DFT results

Q: What does DFT (r2SCAN) give for Al2SSe2 (Cc) (+1% biaxial strain in the (010) plane)?
A: The longest Se–neighbour distance in the first coordination sphere is 2.449 Å and the ε_zz (z normal to the (010) plane) is -0.560 %.

Task: estimate the DFT (PBEsol) result for Pb2Cd4Se3Te3 (Cm) (at 3 GPa).
Answer: longest Se–neighbour distance in the first coordination sphere 2.795 Å and relative volume change -8.176 %

Task: estimate the DFT (r2SCAN) result for Cd3PbSe3Te (Pmm2, orthorhombic) (ε_biax = -1.5% in the (010) plane).
Answer: longest Se–neighbour distance in the first coordination sphere 2.989 Å and ε_zz (z normal to the (010) plane) 1.922 %